Within SCAN, Fe2N (P-3m1) (remark: other calculations of this phase find no net moment) is found to have a magnetic moment per formula unit of 4.71 μB.
TlCdSrH (P4/nmm) was studied in rev-vdW-DF2, where its magnetic moment equals 0.00 μB/formula unit.
ScB (Pnma) was studied in DFT-r2SCAN, where its net moment equals 0.00 μB/formula unit.
BaMgAsF (P4/nmm) was studied in r2SCAN+rVV10, where its total magnetic moment equals 0.00 μB per formula unit.
LaSbS3 (P21/c) was studied in r2SCAN+D4, where its magnetic moment equals 0.00 μB/formula unit.
Hf5Te4 (I4/m) was studied in vdW-DF-cx, where its total magnetic moment equals 0.00 μB per formula unit.
Within r2SCAN+U, FePO4 (C2221) is found to have a magnetic moment per formula unit of 0.00 μB.
Within DFT-r2SCAN, VLiF3 (R3c) is found to have a total magnetic moment of 3.0 μB/formula unit.
Within DFT-HSE06, Zn4Se3S (P-43m) is found to have a magnetic moment of 0.00 μB/formula unit.
Within DFT-HSE06, Mn3Ca2O8 (C2/m) is found to have a net magnetic moment of 0.00 μB/formula unit.
Within DFT-r2SCAN, Rh5Ni2V5 (C2/m) is found to have a magnetic moment of 0.00 μB/formula unit.
Within DFT-r2SCAN, NaSiB3 (R-3m) is found to have a magnetic moment of 0.00 μB/formula unit.